{"formula": "Mn2AgZn9", "sg": "P4/mmm", "xc": "r²SCAN", "electrons per atom (filled shells, Mn 3d)": 5.9, "band centre from the Fermi level (filled shells, Mn 3d) [eV]": -2.84, "electrons per atom (filled shells, Ag 4d)": 9.8, "band centre from the Fermi level (filled shells, Ag 4d) [eV]": -5.73, "electrons per atom (filled shells, Zn 3d)": 10, "band centre from the Fermi level (filled shells, Zn 3d) [eV]": -7.77}